Simulation summary

Q: What does r²SCAN give for LiAcVN<sub>3</sub> (#63)?
A: The closest V–N contact distance is 1.78 angstrom, the closest Li–N contact distance is 2.00 angstrom and the closest Ac–N contact distance is 2.72 angstrom.

Q: What does r²SCAN give for AgMnS<sub>2</sub> (#194)?
A: The density ρ is 4.69 g/cc.

Q: What does r²SCAN give for Zr<sub>4</sub>C<sub>3</sub> (#12)?
A: The plasma energy ħω_p is 3.3 eV, the root-mean-square Fermi velocity is 0.44 ×10⁶ m/s, the sum of the spin-up and spin-down DOS at the Fermi energy is 0.31 per eV per atom, the electron-phonon coupling parameter λ<sub>ep</sub> is 0.32, the electron-phonon coupling parameter for transport is 0.34 and the phonon energy at which the cumulative transport electron-phonon coupling reaches half its total is 30 meV.

Task: estimate the PBEsol result for ZrAuIn (#131).
Answer: mean atomic volume 22.8 Å³/atom

Task: estimate the r²SCAN result for Dy<sub>2</sub>TmN<sub>3</sub> (#164) (remark: 4f levels left out).
Answer: computed E<sub>g</sub>^dir 0.80 eV

Task: estimate the r²SCAN result for Zr<sub>2</sub>Mo<sub>2</sub>C<sub>3</sub> (#12).
Answer: absorptive part of the interband relative permittivity at 0.5 eV 56, absorptive part of the interband relative permittivity at 0.75 eV 32, absorptive part of the interband relative permittivity at 1 eV 24, absorptive part of the interband relative permittivity at 1.25 eV 21, absorptive part of the interband relative permittivity at 1.5 eV 19 and absorptive part of the interband relative permittivity at 2 eV 21

Task: estimate the r²SCAN result for CsRbAg<sub>2</sub>PdTe<sub>3</sub> (#11).
Answer: computed energy band gap 0.00 eV

Q: What does r²SCAN give for BaNi2Ge (Pmmn)?
A: The width of the energy range where the principal components of Re ε differ in sign is 0.14 eV and the absorptive part ε<sub>2</sub> of the interband dielectric function averaged from 800 to 2500 nm is 22.

Task: estimate the r2SCAN + SOC result for (HBr)(Br<sub>2</sub>) (#2).
Answer: valence-band spin splitting 0.00 meV, valence-band spin-splitting constant 0.00 eV Å, CB spin splitting 0.00 meV and conduction-band spin-splitting coefficient α 0.00 eV Å

Q: What does r2SCAN+rVV10 with HSE06 band edges give for an InGaO<sub>3</sub>(0001)/Li<sub>2</sub>Se(110) heterostructure?
A: The valence band offset (InGaO<sub>3</sub> relative to Li<sub>2</sub>Se) is -2.72 eV and the conduction band offset (InGaO<sub>3</sub> relative to Li<sub>2</sub>Se) is -3.10 eV.

Task: estimate the PBEsol+DMFT at 600 K with a fixed double counting result for Fe<sub>3</sub>CoAl<sub>4</sub> (#139) (double counting: fixed, bands: pbesol, kelvin: 600).
Answer: magnetic-ion contribution to the states at the poorer edge of the DMFT gap (0 if there is no gap or a wide band sets it) 0.00 %

Task: estimate the r2SCAN with HSE06 band edges result for Li on Mg's site in Mg2HgS3 (Fdd2) (site 16b at 0.0 0.17 0.5).
Answer: full width at half maximum of the emission band at 300 K for electron capture at charge 0 0.48 eV

Q: What does r2SCAN with HSE06 band edges give for a Cl-on-O substitution (Cl<sub>O</sub>) in ordered Mg<sub>0.75</sub>Zn<sub>0.25</sub>O (#215) (at the chemical potential limit most favorable to the defect) (remark: further charges may be stable)?
A: The defect formation energy E^f for a mid-gap Fermi level is 0.41 eV.

Q: What does HSE06 give for Mg<sub>2</sub>GeTe<sub>4</sub> (#121)?
A: The mean atomic volume is 35.3 Å³/atom.

Task: estimate the r²SCAN result for PuPdPt2 (P4/mmm).
Answer: electric field gradient V<sub>zz</sub> at Pd -9.10 ×10²¹ V/m², unsigned quadrupole coupling constant (QCC) of Pd 145 MHz and highest nuclear quadrupole resonance frequency of palladium 43.6 MHz

Task: estimate the r²SCAN result for Ga<sub>2</sub>Al<sub>3</sub>N<sub>3</sub>P<sub>2</sub> (#160) (at 7.5 GPa).
Answer: unit-cell edge length a 3.334 angstrom, unit cell dimension c 42.04 angstrom, density ρ 3.993 g/cc, average nearest-neighbor distance 1.974 angstrom, min. P–1NN distance 2.199 angstrom and maximum first-shell bond length around phosphorus 2.306 angstrom